Calculated properties

4H-carborundum in P63mc, no. 186, titanium–phosphorus complex (Ti_{Si}–P_{Si}) by HSE06 → E_bind (P_{Si}^• + Ti_{Si}^× -> (P_{Si}-Ti_{Si})^•, positive means attraction) 0.03 eV, E_bind (P_{Si}^• + Ti_{Si}′ -> (P_{Si}-Ti_{Si})^×, positive means attraction) 0.60 eV
zinc blende indium monophosphide in F-43m, no. 216, oxygen–oxygen complex (O_{P}–O_{P}) by HSE06 → E_bind (O_{P}^• + O_{P}^• -> (O_{P}-O_{P})^••, positive means attraction) -0.01 eV, E_bind (O_{P}^× + O_{P}^× -> (O_{P}-O_{P})^×, positive means attraction) 0.90 eV
sphalerite-type cadmium(II) telluride, arsenic–arsenic complex (As_{Te}–As_{Te}) by HSE06 → E_bind (Fermi energy at mid-gap, positive means attraction) -0.31 eV, E_bind (Fermi energy at the conduction band edge, positive means attraction) -0.31 eV
hafnium zirconate in Pc, no. 7, yttrium–yttrium complex (Y_{Hf}–Y_{Hf}), long-range-ordered alloy by HSE06 → E_bind (Y_{Hf}^× + Y_{Hf}^× -> (Y_{Hf}-Y_{Hf})^×, positive means attraction) 0.18 eV, E_bind (Y_{Hf}′ + Y_{Hf}′ -> (Y_{Hf}-Y_{Hf})′′, positive means attraction) -0.18 eV
zinc blende gallium monoarsenide, vacancy–magnesium complex (V_{As}–Mg_{Ga}) by r²SCAN (remark: v_As can rearrange into a lower defect) → E_bind (Mg_{Ga}′ + V_{As}^••• -> (Mg_{Ga}-V_{As})^••, positive means attraction) 1.07 eV, E_bind (Mg_{Ga}′ + V_{As}^• -> (Mg_{Ga}-V_{As})^×, positive means attraction) 0.88 eV, E_bind (Mg_{Ga}′ + V_{As}^× -> (Mg_{Ga}-V_{As})′, positive means attraction) 0.80 eV, E_bind (Mg_{Ga}′ + V_{As}′ -> (Mg_{Ga}-V_{As})′′, positive means attraction) 0.35 eV
theta-aluminum(III) oxide, gallium–gallium complex (Ga_{Al}–Ga_{Al}) by HSE06 → E_bind (Fermi energy at the valence band edge, positive means attraction) 0.00 eV, E_bind (Fermi energy at mid-gap, positive means attraction) 0.00 eV, E_bind (neutral defects, positive means attraction) 0.00 eV
c-diindium trioxide, vacancy–titanium complex (V_{O}–Ti_{In}) by PBE0 → E_bind (Ti_{In}^• + V_{O}^•• -> (Ti_{In}-V_{O})^•••, positive means attraction) -0.30 eV
baddeleyite-type hafnium(IV) oxide, yttrium–lutetium complex (Y_{Hf}–Lu_{Hf}) by PBE0 → E_bind (Lu_{Hf}^× + Y_{Hf}^× -> (Lu_{Hf}-Y_{Hf})^×, positive means attraction) 1.09 eV, E_bind (Lu_{Hf}′ + Y_{Hf}′ -> (Lu_{Hf}-Y_{Hf})′′, positive means attraction) -0.19 eV
cubic boron nitride, sulfur–magnesium complex (S_{N}–Mg_{B}) by HSE06 → E_bind (Mg_{B}^× + S_{N}^• -> (Mg_{B}-S_{N})^•, positive means attraction) -0.22 eV, E_bind (Mg_{B}′ + S_{N}^• -> (Mg_{B}-S_{N})^×, positive means attraction) 0.11 eV
wurtzite zinc monoxide, tin–silicon complex (Sn_{Zn}–Si_{Zn}) by HSE06 → E_bind (Si_{Zn}^•• + Sn_{Zn}^• + e⁻ -> (Si_{Zn}-Sn_{Zn})^••, positive means attraction) 0.31 eV
rutile germanium(IV) oxide in P42/mnm, no. 136, hydrogen–hydrogen complex (H_{i}–H_{i}) by r²SCAN → E_bind (H_{i}^• + H_{i}^• -> (H_{i}-H_{i})^••, positive means attraction) -0.26 eV
hafnium(IV) silicate in I41/amd, no. 141, titanium–fluorine complex (Ti_{Hf}–F_{O}) by HSE06 (remark: some electrons of F_O–Ti_Hf(-4) may be the host's own; the host may rearrange around F_O(-1)) → E_bind (Fermi energy at the conduction band edge, positive means attraction) -0.83 eV
alpha-beryllium monoxide, fluorine–boron complex (F_{O}–B_{Be}) by HSE06 (remark: B_Be–F_O can rearrange into a lower defect) → E_bind (Fermi energy at the valence band edge, positive means attraction) -0.98 eV, E_bind (Fermi energy at mid-gap, positive means attraction) -0.98 eV, E_bind (neutral defects, positive means attraction) 3.26 eV
InGaZnO4 in P2/m, vacancy of In next to a vacancy of O, an ordered alloy by PBE0 → E_bind (V_{In}′′ + V_{O}^•• -> (V_{In}-V_{O})^×, positive means attraction) 2.26 eV, E_bind (V_{In}′′′ + V_{O}^•• -> (V_{In}-V_{O})′, positive means attraction) 2.63 eV
bixbyite scandium sesquioxide, hydrogen–vacancy complex (H_{i}–V_{Sc}) by HSE06 → E_bind (V_{Sc}′ + H_{i}^• -> (V_{Sc}-H_{i})^×, positive means attraction) 1.68 eV, E_bind (V_{Sc}′′′ + H_{i}^• -> (V_{Sc}-H_{i})′′, positive means attraction) 1.99 eV, E_bind (V_{Sc}′′′ + H_{i}′ -> (V_{Sc}-H_{i})′′′′, positive means attraction) -0.74 eV
rutile titanium(IV) oxide, vacancy–vacancy complex (V_{Ti}–V_{O}) by r²SCAN (remark: sensitive to the host's soft mode; the host may rearrange around v_O–v_Ti(+1); the host may rearrange around v_Ti(-1)) → E_bind (V_{O}^•• + V_{Ti}′ -> (V_{O}-V_{Ti})^•, positive means attraction) 1.35 eV
B1 magnesium monoxide, vacancy–titanium complex (V_{O}–Ti_{Mg}) by HSE06 → E_bind (Ti_{Mg}^•• + V_{O}^• -> (Ti_{Mg}-V_{O})^•••, positive means attraction) -0.94 eV, E_bind (Ti_{Mg}^• + V_{O}^• -> (Ti_{Mg}-V_{O})^••, positive means attraction) -0.37 eV, E_bind (Ti_{Mg}^• + V_{O}^× -> (Ti_{Mg}-V_{O})^•, positive means attraction) 0.25 eV, E_bind (Ti_{Mg}^× + V_{O}^× -> (Ti_{Mg}-V_{O})^×, positive means attraction) 0.59 eV, E_bind (Ti_{Mg}^× + V_{O}^× + e⁻ -> (Ti_{Mg}-V_{O})′, positive means attraction) 0.85 eV
diamond cubic Si in Fd-3m, Zn on Si's site next to interstitial Si by HSE06 (remark: Zn_Si–Si_i(+1) has rearranged away from the named sites) → E_bind (Zn_{Si}′ + Si_{i}^•• -> (Zn_{Si}-Si_{i})^•, positive means attraction) 3.62 eV
hexagonal La2O3 in P-3m1, Si on La's site next to interstitial O by HSE06 (remark: the host may rearrange around O_i(+2)) → E_bind (Fermi level at the host's own trapped hole's level, positive means attraction) -0.25 eV